DFT results

compound & symmetry & functional & unit cell volume (8 atoms) [Å³] \\
\hline
TaCu2Al & P63/mmc & PET-OMat-S (machine-learned potential) & 114.9 \\